Calculated properties

crystal & space group & system & theory & result \\
\hline
Sc$_3$RhC$_4$ & Immm, No. 71 & - & r2SCAN & number of 3d electrons per scandium atom in filled states 1.8; scandium 3d band centre (filled states only, Fermi level at zero) -3.18 eV; number of 4d electrons per rhodium atom in filled states 8.0; rhodium 4d band centre (filled states only, Fermi level at zero) -3.41 eV; number of 2p electrons per carbon atom in filled states 3.3; carbon 2p band centre (filled states only, Fermi level at zero) -4.63 eV \\
LaBiO4 & P21/c & Hf substituting for Bi, 1 in 4 & HSE06 & theoretical largest E$_g$ near the Fermi energy 1.965 eV; theoretical occupied-unoccupied gap 1.749 eV; total spin magnetic moment of the cell 1 μ_B; largest on-site spin moment 0.785 μ_B \\
Sr6CaBi2F10 & I4/mmm & - & r2SCAN & atomic volume 19.7 A^3/atom \\
Ni$_2$MnSnO$_6$ & R3, No. 146 & - & r2SCAN+U & shear modulus G 103 GPa; E-modulus 264 GPa; Poisson ratio 0.29; ρ 6.29 g cm⁻³; K 206 GPa; elastic anisotropy (universal index) 0.07 \\